Calculated properties

## Zr2N2S (P63/mmc), at 600 K
DFT-r2SCAN results
lattice contribution to the thermal conductivity along a within one grain of size 100 nm: 8.1 W/mK
intragranular κ_lat along the b axis (grain size 100 nm): 8.1 W/mK
phonon thermal conductivity in the c direction inside one 100 nm grain: 3.6 W/mK

## MnOSe (Pnma), at a temperature of 300 K
r2SCAN+rVV10 results
lattice contribution to the thermal conductivity along a within one grain of size 100 nm: 18 W/mK
intragranular κ_lat along the b axis (grain size 100 nm): 24 W/mK
phonon thermal conductivity in the c direction inside one 100 nm grain: 1.1 W/mK

## ordered WTe1.5Se0.5 (Pm), at a temperature of 600 K
r2SCAN+rVV10 results
remark: metallic, and in good metals electrons carry most of the heat; the lattice part leaves out scattering by electrons, so may be too high
lattice contribution to the thermal conductivity along a within one grain of size 100 nm: 4.8 W/mK
intragranular κ_lat along the b axis (grain size 100 nm): 3.4 W/mK
phonon thermal conductivity in the c direction inside one 100 nm grain: 0.24 W/mK

## AgAlSiTe4 (I-4), at 300 K
r2SCAN+rVV10 results
lattice contribution to the thermal conductivity along a within one grain of size 100 nm: 1.5 W/mK
intragranular κ_lat along the b axis (grain size 100 nm): 1.5 W/mK
phonon thermal conductivity in the c direction inside one 100 nm grain: 1.4 W/mK

## Ca5N2S2 (C2/m), at a temperature of 300 K
DFT-r2SCAN results
lattice contribution to the thermal conductivity along a within one grain of size 100 nm: 2.8 W/mK
intragranular κ_lat along the b axis (grain size 100 nm): 3.2 W/mK
phonon thermal conductivity in the c direction inside one 100 nm grain: 2.6 W/mK

## Ag2CuF6 (P21/c), at a temperature of 300 K
DFT-r2SCAN results
lattice contribution to the thermal conductivity along a within one grain of size 100 nm: 1.7 W/mK
intragranular κ_lat along the b axis (grain size 100 nm): 1.6 W/mK
phonon thermal conductivity in the c direction inside one 100 nm grain: 1.6 W/mK

## SmCuS2 (P21/c), at a temperature of 300 K
DFT-r2SCAN results
lattice contribution to the thermal conductivity along a within one grain of size 100 nm: 1.1 W/mK
intragranular κ_lat along the b axis (grain size 100 nm): 1.4 W/mK
phonon thermal conductivity in the c direction inside one 100 nm grain: 1.3 W/mK

## CaLaMgAl2Si3O12(OH) (P21/m), at 300 K
DFT-r2SCAN results
lattice contribution to the thermal conductivity along a within one grain of size 100 nm: 2.4 W/mK
intragranular κ_lat along the b axis (grain size 100 nm): 3.3 W/mK
phonon thermal conductivity in the c direction inside one 100 nm grain: 2.1 W/mK

## MnZrSe3 (C2/m), at a temperature of 300 K
DFT-r2SCAN results
lattice contribution to the thermal conductivity along a within one grain of size 100 nm: 1.1 W/mK
intragranular κ_lat along the b axis (grain size 100 nm): 0.76 W/mK
phonon thermal conductivity in the c direction inside one 100 nm grain: 0.98 W/mK

## BaTa2O6 (Pbam), at 600 K
DFT-r2SCAN results
lattice contribution to the thermal conductivity along a within one grain of size 100 nm: 1.5 W/mK
intragranular κ_lat along the b axis (grain size 100 nm): 1.3 W/mK
phonon thermal conductivity in the c direction inside one 100 nm grain: 4.7 W/mK

## Ti2Ni2GaSb (I-42d), at a temperature of 600 K
DFT-r2SCAN results
lattice contribution to the thermal conductivity along a within one grain of size 100 nm: 4.6 W/mK
intragranular κ_lat along the b axis (grain size 100 nm): 4.6 W/mK
phonon thermal conductivity in the c direction inside one 100 nm grain: 4.2 W/mK

## Ba4Mn3HfO12 (R-3m), at a temperature of 600 K
r2SCAN+U results
lattice contribution to the thermal conductivity along a within one grain of size 100 nm: 2.3 W/mK
intragranular κ_lat along the b axis (grain size 100 nm): 2.3 W/mK
phonon thermal conductivity in the c direction inside one 100 nm grain: 2.5 W/mK

## CuNi9O10 (P-1), at 600 K
r2SCAN+U results
lattice contribution to the thermal conductivity along a within one grain of size 100 nm: 5.2 W/mK
intragranular κ_lat along the b axis (grain size 100 nm): 4.8 W/mK
phonon thermal conductivity in the c direction inside one 100 nm grain: 4.7 W/mK

## Ba3Cr2S6 (R-3c), at 300 K
DFT-r2SCAN results
lattice contribution to the thermal conductivity along a within one grain of size 100 nm: 1.2 W/mK
intragranular κ_lat along the b axis (grain size 100 nm): 1.2 W/mK
phonon thermal conductivity in the c direction inside one 100 nm grain: 2.5 W/mK

## GaSe2 (P1), at a temperature of 300 K
r2SCAN+rVV10 results
lattice contribution to the thermal conductivity along a within one grain of size 100 nm: 4.5 W/mK
intragranular κ_lat along the b axis (grain size 100 nm): 1.5 W/mK
phonon thermal conductivity in the c direction inside one 100 nm grain: 1.9 W/mK

## CoSbAsO6 (P-31c), at a temperature of 600 K
r2SCAN+U results
lattice contribution to the thermal conductivity along a within one grain of size 100 nm: 4.8 W/mK
intragranular κ_lat along the b axis (grain size 100 nm): 4.8 W/mK
phonon thermal conductivity in the c direction inside one 100 nm grain: 3.0 W/mK